Computed values

* Pnnm CuSe2(101) on Pna21 ZnCl2(010): r²SCAN+rVV10 with HSE06 band edges (remark: this method failed a lab check: a barrier's change between two metals on one substrate) electron injection barrier 2.67 eV, hole injection barrier 2.90 eV
* film of Pm$\bar{3}$n W(100) on Pmc2$_{1}$ AlGaN$_{2}$(010) [wurtzite (10-10)]: r²SCAN+rVV10 with HSE06 band edges (remark: this method failed a lab check: a barrier's change between two metals on one substrate) electron injection barrier 1.73 eV, hole injection barrier 2.66 eV
* (110)-oriented PtSi contact on (111)-oriented silicon, with selenium substituted for silicon at the interface, sheet concentration of 1.3×10¹⁴ atoms/cm²: r2SCAN (remark: an idealized interface; this method failed its lab check) n-type SBH 0.33 eV, Schottky barrier height for holes 0.44 eV
* C2/m Ni3Sn4(001) on Pmc21 ScAlN2(110) [wurtzite (10-10)]: r²SCAN+rVV10 with HSE06 band edges (remark: this method failed a lab check: a barrier's change between two metals on one substrate) electron injection barrier 2.00 eV, hole injection barrier 2.21 eV
* film of R$\bar{3}$m LiPb(11$\bar{2}$0) on R3m GeTe(11$\bar{2}$0): r²SCAN+rVV10 with HSE06 band edges (remark: this method failed a lab check: a barrier's change between two metals on one substrate) electron injection barrier 0.42 eV
* film of Ccce AuSn$_{4}$(010) on Fm$\bar{3}$m BaSe(100): r²SCAN+rVV10 with HSE06 band edges (remark: this method failed a lab check: a barrier's change between two metals on one substrate) electron injection barrier 1.55 eV, hole injection barrier 1.12 eV
* Zn(0001) on Li2SiO3(100) (lithium metasilicate structure): r²SCAN+rVV10 with HSE06 band edges electron injection barrier 3.00 eV
* ErAu$_{2}$ in contact with 6H-SiC(000$\bar{1}$): r²SCAN with HSE06 band edges (remark: this method failed its lab check; 4f levels left out) electron injection barrier 2.17 eV, hole injection barrier 0.74 eV
* Ho in contact with 6H-SiC(0001): r²SCAN with HSE06 band edges (remark: this method failed its lab check; 4f levels left out) electron injection barrier 1.35 eV, hole injection barrier 1.56 eV
* film of Cmcm Pd$_{3}$S(001) on C2/c MgGeO$_{3}$(110): r²SCAN+rVV10 with HSE06 band edges (remark: this method failed a lab check: a barrier's change between two metals on one substrate) electron injection barrier 0.95 eV, hole injection barrier 3.64 eV
* Ni$_{2}$Si in contact with Si(111), with segregated As: r²SCAN with HSE06 band edges (remark: this method failed its lab check) electron injection barrier -0.01 eV, hole injection barrier 1.13 eV
* 1L-MoSSe (Se side down)/Co(0001) interface: r²SCAN+rVV10 with HSE06 band edges (remark: this method failed a lab check: a barrier's change between two contacts, against spectra) electron injection barrier 0.813 eV, hole injection barrier 1.13 eV